With r²SCAN, we obtain for MgIrZnSi in P-6m2 an E_above_hull of 0.0 meV atom⁻¹, a cohesive energy of 4.32 eV atom⁻¹, a D(EF) of 0.16 per eV per atom, a bare Sommerfeld coefficient of 1.52 mJ/(mol K²), a calculated density of 8.29 g/cm3 and a spin-orbit-corrected formation energy per atom of -0.561 eV atom⁻¹.

With r²SCAN, we obtain for Y2CuAg3 in P4mm an E_above_hull of 44 meV atom⁻¹, a cohesive energy of 3.71 eV atom⁻¹, a D(EF) of 0.38 per eV per atom, a bare Sommerfeld coefficient of 5.34 mJ/(mol K²) and a calculated density of 7.69 g/cm3.

With r²SCAN, we obtain for Pd2Ag6Au in P42/mnm an E_above_hull of 5 meV atom⁻¹, a cohesive energy of 3.29 eV atom⁻¹, a D(EF) of 0.32 per eV per atom, a bare Sommerfeld coefficient of 6.84 mJ/(mol K²), a calculated density of 11.69 g/cm3 and a spin-orbit-corrected formation energy per atom of -0.084 eV atom⁻¹.

With r²SCAN, we obtain for L12 Mn3Ge an E_above_hull of 21 meV atom⁻¹, a D(EF) of 0.54 per eV per atom, a bare Sommerfeld coefficient of 5.08 mJ/(mol K²) and a calculated density of 7.13 g/cm3. Experiment gives Mn3Ge (phase not stated) a Sommerfeld coefficient of 22.48 mJ/(mol K²) (single crystal, fit over 2-15 K, low-temperature specific heat).

With r²SCAN, we obtain for Ti6FeP2 in P-62m an E_above_hull of 84 meV atom⁻¹, a cohesive energy of 5.16 eV atom⁻¹, a D(EF) of 0.66 per eV per atom, a bare Sommerfeld coefficient of 13.95 mJ/(mol K²) and a calculated density of 5.09 g/cm3.

With r²SCAN, we obtain for ZrTi2 in Cmcm an E_above_hull of 47 meV atom⁻¹, a cohesive energy of 4.97 eV atom⁻¹, a D(EF) of 0.88 per eV per atom, a bare Sommerfeld coefficient of 6.27 mJ/(mol K²) and a calculated density of 5.32 g/cm3.

Calculations on Y6As3TeS2 in C2/m with r²SCAN yield an E_above_hull of 38 meV atom⁻¹, a cohesive energy of 5.39 eV atom⁻¹, a D(EF) of 0.33 per eV per atom, a bare Sommerfeld coefficient of 9.4 mJ/(mol K²), a calculated density of 5.40 g/cm3 and a spin-orbit-corrected formation energy per atom of -1.933 eV atom⁻¹.

Calculations on Sr2Au3Al4Sn in P-4m2 with r²SCAN yield an E_above_hull of 42 meV atom⁻¹, a cohesive energy of 3.77 eV atom⁻¹, a D(EF) of 0.38 per eV per atom, a bare Sommerfeld coefficient of 8.9 mJ/(mol K²), a calculated density of 7.52 g/cm3 and a spin-orbit-corrected formation energy per atom of -0.641 eV atom⁻¹.

Calculations on Hf2Zn2Ga in C2/m with r²SCAN yield an E_above_hull of 62 meV atom⁻¹, a cohesive energy of 4.05 eV atom⁻¹, a D(EF) of 0.36 per eV per atom, a bare Sommerfeld coefficient of 4.30 mJ/(mol K²), a calculated density of 10.71 g/cm3 and a spin-orbit-corrected formation energy per atom of -0.352 eV atom⁻¹.

Calculations on Ba3Al2Ge2 in C2/m with r²SCAN yield an E_above_hull of 96 meV atom⁻¹, a cohesive energy of 3.50 eV atom⁻¹, a D(EF) of 0.48 per eV per atom, a bare Sommerfeld coefficient of 7.84 mJ/(mol K²) and a calculated density of 4.49 g/cm3.

Calculations on monoclinic TaTe2 in C2/m with r²SCAN+rVV10 yield an E_above_hull of 0.0 meV atom⁻¹, a cohesive energy of 4.88 eV atom⁻¹, a D(EF) of 0.34 per eV per atom, a bare Sommerfeld coefficient of 2.43 mJ/(mol K²), a calculated density of 9.04 g/cm3 and a spin-orbit-corrected formation energy per atom of -0.425 eV atom⁻¹. In experiments on it, the density is 9.4 g/cm³.

Calculations on CaCo2C2 in I4/mmm with r²SCAN yield an E_above_hull of 105 meV atom⁻¹, a cohesive energy of 5.39 eV atom⁻¹, a D(EF) of 0.22 per eV per atom, a bare Sommerfeld coefficient of 2.60 mJ/(mol K²) and a calculated density of 5.33 g/cm3.

With r²SCAN+rVV10, we obtain for Rb3ScU2S6 in C2/m an E_above_hull of 10 meV atom⁻¹, a cohesive energy of 4.93 eV atom⁻¹, a D(EF) of 0.10 per eV per atom, a bare Sommerfeld coefficient of 2.8 mJ/(mol K²), a calculated density of 4.96 g/cm3 and a spin-orbit-corrected formation energy per atom of -1.822 eV atom⁻¹.

With r²SCAN, we obtain for Pd5Ag2 in R-3m an E_above_hull of 73 meV atom⁻¹, a cohesive energy of 3.72 eV atom⁻¹, a D(EF) of 0.96 per eV per atom, a bare Sommerfeld coefficient of 15.82 mJ/(mol K²) and a calculated density of 11.32 g/cm3.

With r²SCAN, we obtain for ErV2Al20 in Fd-3m an E_above_hull of 0.0 meV atom⁻¹, a D(EF) of 0.34 per eV per atom, a bare Sommerfeld coefficient of 18.6 mJ/(mol K²) and a calculated density of 3.62 g/cm3.

With r²SCAN, we obtain for SrAg12 in I4/mmm an E_above_hull of 20 meV atom⁻¹, a cohesive energy of 2.85 eV atom⁻¹, a D(EF) of 0.30 per eV per atom, a bare Sommerfeld coefficient of 9.1 mJ/(mol K²) and a calculated density of 9.11 g/cm3.

Calculations on Mg2RhAl3 in R-3m with r²SCAN yield an E_above_hull of 11 meV atom⁻¹, a cohesive energy of 3.73 eV atom⁻¹, a D(EF) of 0.29 per eV per atom, a bare Sommerfeld coefficient of 4.08 mJ/(mol K²) and a calculated density of 3.87 g/cm3.

Calculations on Y3Ni7P4 in C2/m with r²SCAN yield an E_above_hull of 74 meV atom⁻¹, a cohesive energy of 5.11 eV atom⁻¹, a D(EF) of 0.55 per eV per atom, a bare Sommerfeld coefficient of 18.1 mJ/(mol K²) and a calculated density of 6.81 g/cm3.

With r²SCAN, we obtain for PdPt2P in Cmcm an E_above_hull of 34 meV atom⁻¹, a cohesive energy of 5.11 eV atom⁻¹, a D(EF) of 0.30 per eV per atom, a bare Sommerfeld coefficient of 2.88 mJ/(mol K²), a calculated density of 14.53 g/cm3 and a spin-orbit-corrected formation energy per atom of -0.370 eV atom⁻¹.

With r²SCAN+rVV10, we obtain for Ag2Br2Cl in C2/c an E_above_hull of 10 meV atom⁻¹, a cohesive energy of 2.58 eV atom⁻¹, a D(EF) of 0.78 per eV per atom, a bare Sommerfeld coefficient of 9.25 mJ/(mol K²) and a calculated density of 5.62 g/cm3.

With r²SCAN, we obtain for Ca2Cu4SnSb3 in P-4m2 an E_above_hull of 47 meV atom⁻¹, a cohesive energy of 3.50 eV atom⁻¹, a D(EF) of 0.30 per eV per atom, a bare Sommerfeld coefficient of 7.0 mJ/(mol K²), a calculated density of 6.39 g/cm3 and a spin-orbit-corrected formation energy per atom of -0.430 eV atom⁻¹.

Calculations on Mn2NiPd6 in Fmmm with r²SCAN yield an E_above_hull of 34 meV atom⁻¹, a cohesive energy of 4.26 eV atom⁻¹, a D(EF) of 0.68 per eV per atom, a bare Sommerfeld coefficient of 14.49 mJ/(mol K²) and a calculated density of 10.36 g/cm3.

Calculations on La2Rh3AuSb4 in P-4m2 with r²SCAN yield an E_above_hull of 38 meV atom⁻¹, a cohesive energy of 4.66 eV atom⁻¹, a D(EF) of 0.39 per eV per atom, a bare Sommerfeld coefficient of 9.2 mJ/(mol K²), a calculated density of 9.41 g/cm3 and a spin-orbit-corrected formation energy per atom of -0.878 eV atom⁻¹.

With r²SCAN, we obtain for Ba4PdIn3 in Pmm2 an E_above_hull of 50 meV atom⁻¹, a cohesive energy of 2.96 eV atom⁻¹, a D(EF) of 0.87 per eV per atom, a bare Sommerfeld coefficient of 16.48 mJ/(mol K²) and a calculated density of 5.31 g/cm3.